Computed values

Within r2SCAN, TaV₂MoS₆ in R3 (remark: doubtful: it includes the strain energy of another functional's geometry) is found to have an E_form of -1.08 eV per atom. Within LDA, Ba3CdO4 in Pm-3m is found to have an E_form of -2.30 eV per atom. cubic CaZrF₆ was studied in PBE0, where its E_form equals -4.04 eV per atom. Within HSE06, AuCrS₄ in P2/m is found to have a computed E_g of 0.82 eV.